Simulation summary

SrIrF6 (#2) was studied in HSE06, where its theoretical band gap equals 2.14 eV.